First-principles data

[r2SCAN] Zr₂TiAuN (space group P4/mmm): zirconium 4d density of states at the Fermi energy per eV per zirconium atom = 0.59, titanium 3d density of states at the Fermi energy per eV per titanium atom = 0.66, gold 5d density of states at the Fermi energy per eV per gold atom = 0.17, nitrogen 2p density of states at the Fermi energy per eV per nitrogen atom = 0.036
[r2SCAN] Ag₂IrO₅ (space group C2/c): silver 4d density of states at the Fermi energy per eV per silver atom = 0.24, iridium 5d density of states at the Fermi energy per eV per iridium atom = 0.97, oxygen 2p density of states at the Fermi energy per eV per oxygen atom = 0.32
[r²SCAN+rVV10] LiYbBi (space group Pnma): ytterbium 5d density of states at the Fermi energy per eV per ytterbium atom = 0.11, ytterbium 4f density of states at the Fermi energy per eV per ytterbium atom = 0.50, bismuth 6s density of states at the Fermi energy per eV per bismuth atom = 0.002, bismuth 6p density of states at the Fermi energy per eV per bismuth atom = 0.035
[r2SCAN] Y₃NiAl₃Sn₂ (space group P6̄2m): yttrium 4d density of states at the Fermi energy per eV per yttrium atom = 0.68, nickel 3d density of states at the Fermi energy per eV per nickel atom = 0.92, aluminum 3p density of states at the Fermi energy per eV per aluminum atom = 0.27, tin 5s density of states at the Fermi energy per eV per tin atom = 0.032, tin 5p density of states at the Fermi energy per eV per tin atom = 0.26
[r2SCAN] Ru₂ZnSi (space group Cmcm): ruthenium 4d density of states at the Fermi energy per eV per ruthenium atom = 1.42, zinc 3d density of states at the Fermi energy per eV per zinc atom = 0.058, silicon 3p density of states at the Fermi energy per eV per silicon atom = 0.16
[r2SCAN] TaPdCu (space group P6̄m2): tantalum 5d density of states at the Fermi energy per eV per tantalum atom = 1.22, palladium 4d density of states at the Fermi energy per eV per palladium atom = 0.33, copper 3d density of states at the Fermi energy per eV per copper atom = 0.11
[r2SCAN] Sr2Sn3 (space group Immm): strontium 4d density of states at the Fermi energy per eV per strontium atom = 0.36, tin 5s density of states at the Fermi energy per eV per tin atom = 0.064, tin 5p density of states at the Fermi energy per eV per tin atom = 0.44
[r2SCAN] Ti2TaC2 (space group C2/c): titanium 3d density of states at the Fermi energy per eV per titanium atom = 0.62, tantalum 5d density of states at the Fermi energy per eV per tantalum atom = 0.51, carbon 2p density of states at the Fermi energy per eV per carbon atom = 0.097
[r2SCAN] La₅Co₄ (space group C2/m): lanthanum 5d density of states at the Fermi energy per eV per lanthanum atom = 0.74, lanthanum 4f density of states at the Fermi energy per eV per lanthanum atom = 0.069, cobalt 3d density of states at the Fermi energy per eV per cobalt atom = 0.44
[r2SCAN] NbCr2Pt8 (space group Immm): niobium 4d density of states at the Fermi energy per eV per niobium atom = 0.31, chromium 3d density of states at the Fermi energy per eV per chromium atom = 0.51, platinum 5d density of states at the Fermi energy per eV per platinum atom = 0.35
[r2SCAN] Y4CAsSe2 (space group P2/m): yttrium 4d density of states at the Fermi energy per eV per yttrium atom = 0.40, carbon 2p density of states at the Fermi energy per eV per carbon atom = 0.070, arsenic 4s density of states at the Fermi energy per eV per arsenic atom = 0.002, arsenic 4p density of states at the Fermi energy per eV per arsenic atom = 0.063, selenium 4p density of states at the Fermi energy per eV per selenium atom = 0.055
[r2SCAN] Sr6Au3N (space group P21/c): strontium 4d density of states at the Fermi energy per eV per strontium atom = 0.42, gold 5d density of states at the Fermi energy per eV per gold atom = 0.020, nitrogen 2p density of states at the Fermi energy per eV per nitrogen atom = 0.17
[r2SCAN] SrMgIn6 (space group Amm2): strontium 4d density of states at the Fermi energy per eV per strontium atom = 0.54, indium 5s density of states at the Fermi energy per eV per indium atom = 0.081, indium 5p density of states at the Fermi energy per eV per indium atom = 0.42
[r2SCAN] Y₈As₄PSe₃ (space group R3̄m): yttrium 4d density of states at the Fermi energy per eV per yttrium atom = 0.49, arsenic 4s density of states at the Fermi energy per eV per arsenic atom = 0.003, arsenic 4p density of states at the Fermi energy per eV per arsenic atom = 0.077, phosphorus 3p density of states at the Fermi energy per eV per phosphorus atom = 0.075, selenium 4p density of states at the Fermi energy per eV per selenium atom = 0.068
[r²SCAN+rVV10] BaEuPBr (space group R3m): barium 5d density of states at the Fermi energy per eV per barium atom = 0.028, europium 5d density of states at the Fermi energy per eV per europium atom = 0.023, europium 4f density of states at the Fermi energy per eV per europium atom = 1.50, phosphorus 3p density of states at the Fermi energy per eV per phosphorus atom = 0.021, bromine 4p density of states at the Fermi energy per eV per bromine atom = 0.005
[r²SCAN+rVV10] LaVSb₃ (space group Pbcm): lanthanum 5d density of states at the Fermi energy per eV per lanthanum atom = 0.22, lanthanum 4f density of states at the Fermi energy per eV per lanthanum atom = 0.074, vanadium 3d density of states at the Fermi energy per eV per vanadium atom = 0.84, antimony 5s density of states at the Fermi energy per eV per antimony atom = 0.023, antimony 5p density of states at the Fermi energy per eV per antimony atom = 0.24
[r2SCAN] BaIn₃Al (space group I4mm): barium 5d density of states at the Fermi energy per eV per barium atom = 0.16, indium 5s density of states at the Fermi energy per eV per indium atom = 0.043, indium 5p density of states at the Fermi energy per eV per indium atom = 0.16, aluminum 3p density of states at the Fermi energy per eV per aluminum atom = 0.18
[r2SCAN] HoTc₂ (space group P6₃/mmc): holmium 5d density of states at the Fermi energy per eV per holmium atom = 0.48, technetium 4d density of states at the Fermi energy per eV per technetium atom = 1.30
[r2SCAN] half-Heusler ZrNiSb: zirconium 4d density of states at the Fermi energy per eV per zirconium atom = 0.92, nickel 3d density of states at the Fermi energy per eV per nickel atom = 0.44, antimony 5s density of states at the Fermi energy per eV per antimony atom = 0.013, antimony 5p density of states at the Fermi energy per eV per antimony atom = 0.18
[r2SCAN] LaCe2AcN4 (space group P2/m): nitrogen 2p density of states at the Fermi energy per eV per nitrogen atom = 0.032
[r2SCAN] TiPd₄Al₅ (space group P4/mmm): titanium 3d density of states at the Fermi energy per eV per titanium atom = 1.05, palladium 4d density of states at the Fermi energy per eV per palladium atom = 0.18, aluminum 3p density of states at the Fermi energy per eV per aluminum atom = 0.24
[r2SCAN] Ba₂Ag₂In₃ (space group C2/m): barium 5d density of states at the Fermi energy per eV per barium atom = 0.70, silver 4d density of states at the Fermi energy per eV per silver atom = 0.059, indium 5s density of states at the Fermi energy per eV per indium atom = 0.066, indium 5p density of states at the Fermi energy per eV per indium atom = 0.49
[r2SCAN] Ge₁₁Si₁₈As₃ (space group P1): germanium 4s density of states at the Fermi energy per eV per germanium atom = 0.069, germanium 4p density of states at the Fermi energy per eV per germanium atom = 0.13, silicon 3p density of states at the Fermi energy per eV per silicon atom = 0.14, arsenic 4s density of states at the Fermi energy per eV per arsenic atom = 0.17, arsenic 4p density of states at the Fermi energy per eV per arsenic atom = 0.13
[r2SCAN] Sc₃CoGa₃Si₂ (space group P6̄2m): scandium 3d density of states at the Fermi energy per eV per scandium atom = 0.43, cobalt 3d density of states at the Fermi energy per eV per cobalt atom = 0.39, gallium 4s density of states at the Fermi energy per eV per gallium atom = 0.011, gallium 4p density of states at the Fermi energy per eV per gallium atom = 0.11, silicon 3p density of states at the Fermi energy per eV per silicon atom = 0.069
[r2SCAN] Ag₅Au₂Zn₄ (space group C2/m): silver 4d density of states at the Fermi energy per eV per silver atom = 0.034, gold 5d density of states at the Fermi energy per eV per gold atom = 0.056, zinc 3d density of states at the Fermi energy per eV per zinc atom = 0.005
[r2SCAN] YMnCo4 (space group F-43m): yttrium 4d density of states at the Fermi energy per eV per yttrium atom = 0.40, manganese 3d density of states at the Fermi energy per eV per manganese atom = 0.27, cobalt 3d density of states at the Fermi energy per eV per cobalt atom = 1.36
[r2SCAN] TiCoRhGa (space group F-43m): titanium 3d density of states at the Fermi energy per eV per titanium atom = 0.43, cobalt 3d density of states at the Fermi energy per eV per cobalt atom = 0.25, rhodium 4d density of states at the Fermi energy per eV per rhodium atom = 0.26, gallium 4s density of states at the Fermi energy per eV per gallium atom = 0.015, gallium 4p density of states at the Fermi energy per eV per gallium atom = 0.20
[r²SCAN+rVV10] Rb4TlNp3Se8 (space group R-3m): thallium 6s density of states at the Fermi energy per eV per thallium atom = 0.65, thallium 6p density of states at the Fermi energy per eV per thallium atom = 0.006, neptunium 6d density of states at the Fermi energy per eV per neptunium atom = 0.097, neptunium 5f density of states at the Fermi energy per eV per neptunium atom = 0.60, selenium 4p density of states at the Fermi energy per eV per selenium atom = 0.23
[r2SCAN] ScZnGaSi (space group Pmmm): scandium 3d density of states at the Fermi energy per eV per scandium atom = 0.56, zinc 3d density of states at the Fermi energy per eV per zinc atom = 0.013, gallium 4s density of states at the Fermi energy per eV per gallium atom = 0.087, gallium 4p density of states at the Fermi energy per eV per gallium atom = 0.29, silicon 3p density of states at the Fermi energy per eV per silicon atom = 0.25
[r2SCAN] Hf2Pd3Au3 (space group R32): hafnium 5d density of states at the Fermi energy per eV per hafnium atom = 0.85, palladium 4d density of states at the Fermi energy per eV per palladium atom = 0.18, gold 5d density of states at the Fermi energy per eV per gold atom = 0.070
[r2SCAN] GdRhSi₃ (space group I4mm): gadolinium 5d density of states at the Fermi energy per eV per gadolinium atom = 0.29, gadolinium 4f density of states at the Fermi energy per eV per gadolinium atom = 0.072, rhodium 4d density of states at the Fermi energy per eV per rhodium atom = 0.25, silicon 3p density of states at the Fermi energy per eV per silicon atom = 0.22
[r2SCAN] Sr₂NiGa₇ (space group P4̄m2): strontium 4d density of states at the Fermi energy per eV per strontium atom = 0.31, nickel 3d density of states at the Fermi energy per eV per nickel atom = 0.67, gallium 4s density of states at the Fermi energy per eV per gallium atom = 0.051, gallium 4p density of states at the Fermi energy per eV per gallium atom = 0.25